hcp elemental cadmium (P63/mmc) by PBEsol → unit-cell volume (2 atoms) 42.63 Å³, volume per atom 21.32 Å³